SevenNet-l3i5 (machine-learned potential) predicts that Bi₂Na₂Se₃S in No. 44 has a conventional cell volume (16 atoms) of 422.9 Å³.
PBEsol predicts that GaB₂Al₃As₆ in No. 157 has a conventional cell volume of 233.7 Å³, a number of formula units Z of 1 and a volume per atom of 19.48 Å³.
r²SCAN+rVV10 gives LuYO₄ in No. 156 a conventional cell volume of 79.08 Å³, a number of atoms in the cell of 6 and a volume per atom of 13.18 Å³.
MACE-MPA-0 (machine-learned potential) predicts that HfSiGe₂ in No. 156 has a conventional cell volume (12 atoms) of 286.2 Å³.
HSE06 predicts that Ni₂NbTi in No. 74 has a conventional cell volume (Z = 4) of 220.1 Å³ and a volume per atom of 13.76 Å³.
r²SCAN+rVV10 predicts that RaEuBr4 in C2/c has a conventional cell volume (Z = 4) of 848.2 Å³.
LDA gives LiH₃N₃C₃Se₃Cl in No. 160 a conventional cell volume (hexagonal axes, 42 atoms) of 694.3 Å³.
LDA predicts that GaB2As3 in P3m1 has a conventional cell volume of 195.6 Å³ and a number of formula units Z of 2.
r2SCAN gives Sn₃Ca in No. 221 a conventional cell volume (4 atoms) of 106.6 Å³ and a volume per atom of 26.66 Å³.
r²SCANh gives VMnO₄ in No. 15 a conventional cell volume of 288.2 Å³ and a number of formula units Z of 4.
r²SCAN+rVV10 predicts that chalcopyrite InAgSe₂ in No. 122 has a conventional cell volume of 441.6 Å³, a number of atoms in the cell of 16 and a volume per atom of 27.60 Å³.
SevenNet-0 (machine-learned potential) predicts that HfTiCSi in Pmn21 (remark: doubtful: it relaxed to a cell whose proportions differ from the given one's by over 8%) has a conventional cell volume (8 atoms) of 119.5 Å³.
TM gives Ta₃ZrC₄ in No. 221 a conventional cell volume (Z = 1) of 91.27 Å³.
PET-OMAD-S (machine-learned potential) predicts that MoW₂Nb in No. 10 has a conventional cell volume (Z = 1) of 64.01 Å³.
PET-OMat-S (machine-learned potential) predicts that Hg₂Pb₃S₃Se₂ in No. 160 has a conventional cell volume (hexagonal axes) of 778.9 Å³ and a number of atoms in the cell of 30.
PBEsol predicts that MgLaNS in R3m has a conventional cell volume (hexagonal axes, Z = 3) of 214.9 Å³ and a volume per atom of 17.91 Å³.